First-principles data

Within r2SCAN meta-GGA, rhombohedral Zn2Rh3O8 (No. 166) is found to have a net moment of 0.00 μB/formula unit.
NaMgH3 (Pnma) was studied in r²SCAN+rVV10, where its magnetic moment per formula unit equals 0.00 μB.
Within DFT (PBE), orthorhombic MnPtPdNi (No. 47) is found to have a total magnetic moment per formula unit of 4.75 μB.
Within PW91, Mn2STe (R3m) (remark: another spin order may be lower) is found to have a magnetic moment of 9.64 μB per formula unit.
orthorhombic LaFeO3 (No. 62) was studied in HSE06 hybrid DFT (remark: in its own antiferromagnetic order), where its total moment μ_tot equals 0.00 μB per formula unit.
Within PBEsol+U, trigonal TlNiAlF6 (No. 149) is found to have a net moment per formula unit of 2.00 μB.
orthorhombic CaInON (No. 29) was studied in HSE06 hybrid DFT, where its magnetic moment per formula unit equals 0.00 μB.
Within r2SCAN meta-GGA, tetragonal BaPtSi3 (No. 107) is found to have a total magnetic moment of 0.00 μB/formula unit.
Within r2SCAN meta-GGA, cubic LiScPt (No. 216) is found to have a total magnetic moment of 0.00 μB/formula unit.
Within r2SCAN meta-GGA, hexagonal SrRh3B2 (No. 191) is found to have a net moment of 0.00 μB/formula unit.
cubic Ti2NiCu3Al2 (No. 224) was studied in r2SCAN meta-GGA, where its magnetic moment per formula unit equals 0.00 μB.
Within r2SCAN meta-GGA, monoclinic BaLu2Ni2O7 (No. 12) (remark: another spin order may be lower) is found to have a magnetic moment of 2.00 μB/formula unit.
Within r2SCAN meta-GGA, monoclinic Ca3Fe2Cu2As4 (No. 6) is found to have a net moment per formula unit of 0.00 μB.
Within r2SCAN meta-GGA, hexagonal CoS is found to have a net magnetic moment of 0.00 μB/formula unit.
Within LDA (VWN), FeF2 (P42/mnm) (remark: other calculations of this phase find no net moment) is found to have a total magnetic moment of 4.00 μB/formula unit.
Within HSE06 hybrid DFT, monoclinic Nb2Ru7Co3 (No. 6) (remark: doubtful: the cells may be in different spin or electronic states, so their differences needn't come from the stated change; another spin order may be lower) is found to have a total magnetic moment per formula unit of 5.21 μB.
Within r²SCAN+rVV10, rhombohedral Rb4Ru3Cl12 (No. 166) is found to have a net moment per formula unit of 0.00 μB.
ThCoC2 (Amm2) was studied in r2SCAN meta-GGA, where its magnetic moment equals 0.00 μB/formula unit.
Mn4Sb3Te (P-6m2) was studied in r2SCAN meta-GGA (remark: the magnetic order is undecided), where its total moment μ_tot equals 0.00 μB per formula unit.
BaSrMn2O6 (P31m) was studied in r2SCAN meta-GGA, where its net moment per formula unit equals 0.00 μB.
Within HSE06 hybrid DFT, monoclinic LaHfTaO6 (No. 8) is found to have a total magnetic moment of 0.00 μB/formula unit.
Within r²SCAN+rVV10, tetragonal KCu4S3 (No. 123) is found to have a magnetic moment of 0.00 μB/formula unit.
orthorhombic Cd2Gd2NiPtGe4 (No. 21) was studied in DFT (PBEsol) (remark: another spin order may be lower), where its net magnetic moment equals 13.91 μB per formula unit.
Within r2SCAN meta-GGA, tetragonal Nb2MoSi2 (No. 127) is found to have a total magnetic moment of 0.00 μB per formula unit.